DFT results

Within PBE+D3(BJ), trigonal ordered Hg0.5Zn0.5Te (P3m1) is found to have a unit cell volume (4 atoms) of 126.2 Å³.